tetragonal AlNi$_{3}$Y$_{2}$Ge$_{4}$ in P$\bar{4}$m2 by r²SCAN (remark: metallic, and in good metals electrons carry most of the heat) -> B/G ratio 2.33, compressional wave velocity 5.30 km s⁻¹, shear wave velocity 2.77 km s⁻¹, average sound velocity 3.10 km s⁻¹, Θ$_{D}$ 364 K, glass limit of κ$_{lat}$ 0.94 W/m·K
triclinic W$_{2}$ScAgO$_{8}$ in P1 by r²SCAN -> E(VB) − E(VB−1) 0.76 eV
orthorhombic PtMg$_{2}$Sr in Cmcm by DFT-LDA -> near-Fermi-level density of states (DOS, window half-width ≈ 0.2 eV) 0.536 states/eV per atom
Ti3Te4 in C2/m, (110) surface, 3.6 Å film by r2SCAN+SOC -> near-Fermi-level density of states (DOS, window half-width ≈ 0.2 eV) 1.547 states/eV per atom